First-principles data

| Crystal | Symmetry | System | Functional | Magnetization M [Bohr magnetons per atom] |
|---|---|---|---|---|
| orthorhombic NaFeBr3 | Ama2, #40 | - | r2SCAN+U+rVV10 | 0.00 |
| cubic MnIn4 | Im-3m, #229 | - | r2SCAN meta-GGA | 0.00 |
| cubic CmO2 | Fm-3m, #225 | (311)-oriented surface, 9.7-Å-thick slab | r2SCAN meta-GGA | 2.00 |
| triclinic La3Mg6Sb7O28 | P-1, #2 | - | r2SCAN meta-GGA | 0.00 |